Calculated properties

| Formula | Space group | Method | Result |
|---|---|---|---|
| TiNbNi2Cu | Ama2 | DFT-r2SCAN | density 7.821 g/cm³; mean distance to the nearest neighbour 2.446 Å; lattice constant a 6.155 Å; lattice constant b 9.421 Å; lattice constant c 9.423 Å; mean distance from the Ni site to its first shell of neighbours 2.589 Å |
| triclinic BaSr5As3 | No. 2 | DFT-r2SCAN | formation energy -1.12 eV per atom |